Computed values

Pb2ZnReO6 [I4/m] was studied in PBEsol (remark: another spin order may be lower), where its total spin moment per formula unit equals 0.54 μB.

Within r²SCAN+U, monoclinic Na$_3$Ni$_2$CoO$_6$ [C2/m] (remark: the magnetic order is undecided) is found to have a net magnetic moment per formula unit of 0.00 μB.

Within r²SCAN+D4, trigonal PtAu$_2$ [P$\bar{3}$m1] is found to have a net moment of 0.00 μB per formula unit.

HfMnAu4 [C2/m] was studied in r²SCAN, where its total spin moment per formula unit equals 4.41 μB.

Within r²SCAN, Mo3Al4B2 [P-1] is found to have a magnetic moment of 0.00 μB/formula unit.

Within r²SCAN, cubic Li$_6$ZnCl$_8$ [Fm$\bar{3}$m] is found to have a net moment of 0.00 μB per formula unit.

AlTa2O6 [P42/mnm] was studied in PBEsol, where its net magnetic moment equals 0.00 μB/formula unit.

fct FePt was studied in SCAN+rVV10, where its magnetic moment equals 3.49 μB per formula unit.

orthorhombic CrMnB$_4$ [Immm] was studied in r²SCAN, where its net moment equals 0.00 μB per formula unit.

cubic NbC was studied in r²SCAN, where its magnetic moment equals 0.00 μB per formula unit.

L12 Fe$_3$Al was studied in r²SCAN, where its net moment per formula unit equals 7.20 μB.

Within r²SCAN+U, Mn4VO5 [P21/m] is found to have a net moment per formula unit of 0.00 μB.

Within r²SCAN, hexagonal Na$_3$Li$_2$Ir$_3$N$_3$ [P$\bar{6}$2m] is found to have a total magnetic moment of 0.00 μB/formula unit.

tetragonal MnPt [P4/mmm] was studied in r²SCAN, where its total magnetic moment equals 0.00 μB/formula unit.

monoclinic Zr$_3$Au$_2$Zn$_4$ [C2/m] was studied in r²SCAN, where its magnetic moment equals 0.01 μB per formula unit.

Within r²SCAN+rVV10, chalcopyrite CuBSe$_2$ [I$\bar{4}$2d] is found to have a net moment of 0.00 μB/formula unit.